{"compound": "TaTiSi2C4", "space_group": "P3m1", "method": "SG4", "unit cell volume (Z = 1) [Å³]": 94.83}
{"compound": "Rh2AuAg", "space_group": "P2/m", "method": "MACE-MPA-0 (machine-learned potential)", "unit-cell volume [Å³]": 63.49, "number of atoms in the cell": 4}
{"compound": "ZnO", "space_group": "F-43m", "method": "PET-MAD-S 1.6 (machine-learned potential)", "cell volume V [Å³]": 94.31, "number of formula units Z": 4}
{"compound": "GaAl7Sb8", "space_group": "P3m1", "method": "PBEsol", "unit cell volume [Å³]": 465.3, "number of formula units Z": 1}
{"compound": "MnPd7", "space_group": "Fm-3m", "method": "r²SCAN", "cell volume [Å³]": 477.8, "number of formula units Z": 4}
{"compound": "Cu3Al", "space_group": "Imm2", "method": "SOGGA", "unit cell volume [Å³]": 95.82, "number of atoms in the cell": 8}
{"compound": "ZrFe6Ge6", "space_group": "P6/mmm", "method": "MACE-MPA-0 (machine-learned potential)", "volume of the conventional unit cell (13 atoms) [Å³]": 180.0}
{"compound": "NaLi7HfO6", "space_group": "P1", "method": "PBEsol", "unit-cell volume (Z = 1) [Å³]": 141.7}